Calculated properties

CdHg2Zn3Te6 in P3m1
functional: DFT (PBEsol)
unit cell volume: 373.0 Å³
number of formula units Z: 1
volume per atom: 31.08 Å³

antiperovskite Cu$_4$N
functional: TM
cell volume V: 55.07 Å³
number of formula units Z: 1

PbTiO$_4$ in Pca2$_1$
functional: r2SCAN+rVV10
cell volume: 280.1 Å³
number of atoms in the cell: 24

PtCuAl2 in Cmme
functional: DFT (PBEsol)
volume of the conventional unit cell (16 atoms): 218.7 Å³